Calculated properties

Fr2NaAcCl6 (No. 225)
functional: r²SCAN+rVV10
conduction-band effective mass: 0.37 m_e

boron monoselenide (BSe) (No. 164), nanosheet, 1 layer
functional: rVV10
conduction-band effective mass: 0.35 m_e

SrAl2As2 (No. 194)
functional: DFT-r2SCAN
conduction-band effective mass: 0.33 m_e

TlGaSSe (No. 156)
functional: r²SCAN+D3(BJ)
conduction-band effective mass: 0.11 m_e